First-principles data

With HISS, we obtain for LaNbPO(100) (space group P4/nmm) (8.0 Å film) (remark: doubtful: it includes the strain energy of another functional's geometry) a surface energy of 1.51 J/m2.
Calculations on BiNiSe (space group P3m1) with r²SCAN+rVV10 yield a mean interband ε2 from 800 to 2500 nm of 29.
Calculations on Mg3Ir2PtIn3 (space group P-62m) with r²SCAN yield an electrons per atom (filled shells, In 5p) of 2.5 and a band centre from the Fermi level (filled shells, In 5p) of -3.58 eV.
With r²SCAN, we obtain for Mg3Ni7B2 (space group R-3m) a unscreened plasma energy of free electrons of 3.22 eV, a least unscreened plasma energy over polarisations of 2.99 eV, a lowest plasmon of 15.43 eV, a plasmonic quality −ε1/ε2 at 633 nm of 0.57, a sunlight absorbed by an opaque piece of 36 % and a daylight through a 10 nm film of 30 %.
Calculations on Zr3TiS8 (space group R-3m) with r²SCAN+SOC yield a valence spin splitting of 0.00 meV, a valence spin splitting coefficient α of 0.00 eV Å, a conduction spin splitting of 0.00 meV and a conduction spin splitting coefficient α of 0.00 eV Å.
Calculations on Cs4K2BiP (space group P-6m2) with HSE yield a theoretical band gap of 0.57 eV.
With r²SCAN+rVV10, we obtain for TaMnFe2OsGe (space group Cmc21) a density of 12.15 g/cm³, an energy above competing phases of 31 meV/atom, a cohesive energy of 5.91 eV/atom and a states at Fermi level of 0.38 per eV per atom.
Calculations on C7H5CuN4S (space group P21/c) with r²SCAN+rVV10 yield an electrons per atom (filled shells, Cu 3d) of 9.7, a band centre from the valence band top (filled shells, Cu 3d) of -1.36 eV, an electrons per atom (filled shells, C 2p) of 2.5, a band centre from the valence band top (filled shells, C 2p) of -6.25 eV, an electrons per atom (filled shells, N 2p) of 2.8 and a band centre from the valence band top (filled shells, N 2p) of -6.38 eV.
Calculations on Ba2CdB2O6 (space group C2/m) (+1% uniaxial strain along [010]) with PET-OMat-S (machine-learned potential) yield a volume of 14.4 Å³/atom.
With r²SCAN+U, we obtain for AgNi2O4 (space group R-3m) a site moments (Ag) of -0.32 μB.
With r²SCAN+U shifted to the HSE06 gap, we obtain for RbCe2Br6 (space group C2/c) a refractive index at long wavelengths of 2.08, an electronic permittivity of 4.31, a refractive index at 589 nm of 1.77, a birefringence at long wavelengths of 0.706, a birefringence at 589 nm of 0.071 and an onset of direct absorption at 1 per μm of 0.95 eV.
Calculations on a missing palladium atom (v_Pd) in vysotskite (PdS) (site 4j at 0.47 0.26 0, in the growth that favours it most) with r²SCAN with HSE06 band edges yield a formation energy with Fermi level at valence band top (charge +2) of 1.25 eV, a formation energy with Fermi level at valence band top (charge 0) of 1.99 eV and a formation energy with Fermi level at valence band top (charge -2) of 3.27 eV.
Calculations on crystalline HfW on amorphous Al2O3 with 2 O/nm² between them with r²SCAN with HSE06 band edges (remark: a learned potential made the glass; doubtful) yield a hole barrier of 4.723 eV.
Calculations on the (010) surface of Mg3Zn9Al2 (space group Immm) (9.5 Å film) with HSE (remark: doubtful: it includes the strain energy of another functional's geometry) yield a surface energy of 0.91 J/m2.
Calculations on HfZrFeNi (space group F-43m) with r²SCAN yield a wavelength (dip in reflectance) of 420 nm and a reflectance (dip in reflectance) of 42 %.
Calculations on Y2HfNbSi2 (space group P-4m2) with r²SCAN yield a volume of 21.7 Å³/atom.
With r²SCAN+rVV10, we obtain for Na3CeY2Se6 (space group C2/m) an energy of formation of -1.98 eV/atom.
Calculations on HfTi3C4 (space group Cmmm) with LAK yield a volume of 11.0 Å³/atom.
With r²SCAN, we obtain for Ba2Au3ZnIn4 (space group P-4m2) a states at the Fermi level of 0.53 per eV per atom.
Calculations on In7Sn2 (space group P-31m) (+0.8% biaxial strain in the (11-20) plane) with HSE (remark: without LO-TO splitting) yield a top optical phonon of 98 cm-1.
With the study of a defect in DD-RSH-CAM (with r²SCAN's lattice and size correction), we obtain for aluminum on the silicon site (Al_Si) in alpha-Si3N4 a defect's acceptor level by DD-RSH-CAM, above the valence-band top of 1.46 eV and a defect's deepest level by DD-RSH-CAM, from the nearer band edge of 1.46 eV.
With BLYP, we obtain for Au2AgZn (space group P4/mmm) a volume of 18.2 Å³/atom.
Calculations on indium on the tin site (In_Sn) in α-SnS (space group Pnma) with r²SCAN+rVV10 with HSE06 band edges yield a zero phonon line (electron capture at charge 0) of 0.86 eV, a relaxation energy (electron capture at charge 0) of 0.34 eV, a mean phonon energy (electron capture at charge 0) of 24 meV, a lower bound on the Huang Rhys factor (electron capture at charge 0) of 14.2, a classical barrier to nonradiative capture (electron capture at charge 0) of 0.19 eV and an emission peak if radiative (electron capture at charge 0) of 0.51 eV.
Calculations on YGaSi (space group Imma) with r²SCAN yield a reflectance (450 nm) of 51 %, a reflectance (550 nm) of 57 %, a reflectance (633 nm) of 59 % and a reflectance (650 nm) of 59 %.
Calculations on Ba3Fe3TaSi2O14 (space group P321) with r²SCAN+U yield a rms displacement along one axis at 0 K (Ba) of 0.037 Å, a rms displacement along one axis at 0 K (Fe) of 0.041 Å, a rms displacement along one axis at 0 K (Ta) of 0.031 Å, a rms displacement along one axis at 0 K (Si) of 0.043 Å and a rms displacement along one axis at 0 K (O) of 0.061 Å.
Calculations on Ba4Cu3ScO9 (space group Pm-3n) with r²SCAN yield a states at the Fermi level per eV per atom of its element (Ba 5d) of 0.006, a states at the Fermi level per eV per atom of its element (Cu 3d) of 0.23, a states at the Fermi level per eV per atom of its element (Sc 3d) of 0.034 and a states at the Fermi level per eV per atom of its element (O 2p) of 0.084.
With r²SCAN, we obtain for MgSc3Hf2N6 (space group C2/m) a nearest neighbours (Hf–N) of 2.15 Å, a nearest neighbours (Sc–N) of 2.22 Å and a nearest neighbours (Mg–N) of 2.25 Å.
With r²SCAN+U, we obtain for NaAg2CeCl6 (space group P21/c) a field gradient Vzz (Na) of 0.53 ×10²¹ V/m², a field gradient's asymmetry (Na) of 0.60, a quadrupole coupling size (Na) of 1.33 MHz, a highest NQR line (Na) of 0.704 MHz, a field gradient Vzz (Ag) of -6.96 ×10²¹ V/m² and a field gradient's asymmetry (Ag) of 0.64.
Calculations on P on S's site in GeAsS (space group Pnna) (in the growth that favours it most) with r²SCAN+rVV10 with HSE06 band edges yield a formation energy with Fermi level at valence band top (charge +1) of 0.45 eV, a formation energy with Fermi level at valence band top (charge 0) of 1.13 eV and a formation energy with Fermi level at valence band top (charge -1) of 2.28 eV.
With r²SCAN, we obtain for CuGaMo2O8 (space group C2/c) a mean Bader basin volume (Cu) of 9.5 Å³, a mean Bader basin volume (Ga) of 7.0 Å³, a mean Bader basin volume (Mo) of 8.9 Å³ and a mean Bader basin volume (O) of 11.6 Å³.
Calculations on Ti2Fe2Zn (space group Immm) with r²SCAN+SOC yield a magnetic anisotropy energy of 0.015 meV per magnetic atom, a magnetic hardness parameter of 1.21, a bound on the energy product of 12 kJ/m³ and a spin magnetisation of 0.24 T.
Calculations on RbCrTe2 (space group P-3m1) with r²SCAN+rVV10 yield a mean electron mass of 0.96 m_e.